Calculated properties

[r2SCAN meta-GGA] Ba2AgInO4 (P4/mmm): unit cell volume (8 atoms) = 148.7 Å³